formula  symmetry  system  functional  remark  result
C3H10Cu2N14  P-1  -  r2SCAN+rVV10  -  net magnetic moment 0.00 μB/atom
C6H14N4O2  C2/c  -  r2SCAN+rVV10  -  bulk modulus 24 GPa
Cu4Ag3Au2  C2/m  -  r2SCAN  -  permittivity at 633 nm (ε1) -12; permittivity at 633 nm (ε2) 5.2
Te0.39Ge0.37Sb0.14Se0.1 glass  -  -  r2SCAN+rVV10  a learned potential made the glass; its conductivities tend to be high  Cahill-Pohl minimum thermal conductivity at 300 K 0.30 W/(m K); Cahill-Pohl minimum thermal conductivity at high temperature 0.31 W/(m K); longitudinal speed of sound 2.58 km/s; transverse speed of sound 1.43 km/s
rocksaline MgMoN2  -  Mo-on-Mg antisite defect (MoMg), in the growth that favours it most  r2SCAN with HSE06 band edges  further charges may be stable  formation energy with Fermi level in mid gap 2.18 eV
Ho2O3(110)/InP(110) interface  -  -  r2SCAN+rVV10 with HSE06 band edges  4f levels left out  valence offset (film less substrate) -1.96 eV; conduction offset (film less substrate) 2.20 eV
Cd4BeSe5  I-4  Li atom occupying a Be lattice site (LiBe), in the growth that favours it most  r2SCAN+rVV10 with HSE06 band edges  -  formation energy with Fermi level at valence band top (charge +1) 1.36 eV; formation energy with Fermi level at valence band top (charge 0) 1.26 eV; formation energy with Fermi level at valence band top (charge -1) 1.35 eV
ordered Ba0.5Sr1.5Zn  C2/m  -  r2SCAN  -  field gradient Vzz (Ba) -4.53 ×10²¹ V/m²; field gradient's asymmetry (Ba) 0.26; quadrupole coupling size (Ba) 25.9 MHz; highest NQR line (Ba) 13.1 MHz
La2Ir3Ga5  Ibam  -  r2SCAN  -  unscreened plasma energy of free electrons 2.48 eV; least unscreened plasma energy over polarisations 2.11 eV; lowest plasmon 14.55 eV; sunlight absorbed by an opaque piece 49 %; daylight through a 10 nm film 30 %; width of hyperbolic range 0.00 eV
α-Al2O3  R-3c  C on Al's site next to Ge on Al's site  PBE0  -  binding energy (positive if they attract) (C_Al(+1) + Ge_Al(+1) → C_Al–Ge_Al(+2)) 0.47 eV; binding energy (positive if they attract) (C_Al(0) + Ge_Al(+1) → C_Al–Ge_Al(+1)) 0.80 eV; binding energy (positive if they attract) (C_Al(-1) + Ge_Al(+1) → C_Al–Ge_Al(0)) 1.09 eV
AgCuPS4  I-4  -  PET-OMAD-S (machine-learned potential)  -  volume 20.7 Å³/atom
Sr3AsN  Pm-3m  -  r2SCAN+rVV10  -  gap slope with pressure -42.2 meV/GPa; calculated gap slope with log volume 2.28 eV; calculated least direct gap slope with log volume 2.28 eV; hydrostatic bulk modulus 53.9 GPa